Simulation summary

- indium monosulfide (space group Pnnm, no. 58), n-type carriers: r2SCAN + SOC maximum PF/τ at 900 K 46 ×10¹⁰ W/(m K² s)
- Li5SbO5 (space group C2/m), holes: r2SCAN + SOC maximum PF/τ at 300 K 37 ×10¹⁰ W/(m K² s), maximum PF/τ at 600 K 59 ×10¹⁰ W/(m K² s), maximum PF/τ at 900 K 66 ×10¹⁰ W/(m K² s)
- Ca3TeSe2 (space group P-3m1, no. 164), hole carriers: r2SCAN + SOC maximum PF/τ at 300 K 3.3 ×10¹⁰ W/(m K² s), maximum PF/τ at 600 K 7.9 ×10¹⁰ W/(m K² s), maximum PF/τ at 900 K 13 ×10¹⁰ W/(m K² s)
- ordered In0.5Al0.5Se (space group I4/mcm, no. 140), n-type carriers: r2SCAN + SOC (remark: The undoped crystal's own electrons and holes change the coefficient by 10 μV/K or more up to 10²⁰ per cm³ at 300 K, up to 10²⁰ at 600 K and up to 10²⁰ at 900 K, and the second set's often at heavier doping and lower temperature too. Those values, of which some even have their sign reversed, hang on the overlap, and on giving electrons and holes the same relaxation time. r2SCAN can close a real gap. HSE06 gives these bands no gap) maximum PF/τ at 300 K 1.5 ×10¹⁰ W/(m K² s), maximum PF/τ at 600 K 5.0 ×10¹⁰ W/(m K² s), maximum PF/τ at 900 K 8.9 ×10¹⁰ W/(m K² s)